First-principles data

When a (101)-oriented surface of copper cadmium tin sulfide (Cu₂CdSnS₄) (space group I-4) is calculated with DFT-r2SCAN, the surface energy is 0.47 J/m².
We ran DFT-r2SCAN on the (11-20) surface of Hf2S (space group P-3m1) (8.5 Å film) and found that its surface energy is 1.88 J/m².
We ran DFT-r2SCAN on a (0001)-oriented surface of HfZn₃Ga₃ intermetallic (space group R-3m) and found that its surface energy is 1.02 J/m².
We ran DFT-r2SCAN on a BiGaTeO₆(10-12) slab (space group P-31c) and found that its surface energy is 0.85 J/m².
We ran DFT-PBEsol on a (101)-oriented surface of Nb₂Cu intermetallic (space group I4/mcm) (13.3 Å film) and found that its surface energy is 2.55 J/m².
When a (100)-oriented surface of SrMgAu₅ intermetallic (space group I-4m2) (3.6 Å film) is calculated with r2SCAN+SOC (remark: doubtful: it includes the strain energy of another functional's geometry), the surface energy is 1.08 J/m².
When a (100)-oriented surface of BaMg₅Ag₂ intermetallic (space group Immm) (BaMg₅Ag₂-terminated, with BaMg₅Ag₂ beneath) is calculated with DFT-r2SCAN, the surface energy is 0.70 J/m².
We ran DFT-r2SCAN on a BiSn₄PTe₄(110) slab (space group I4/m) (remark: perhaps lowered by a distortion) and found that its surface energy is 0.22 J/m².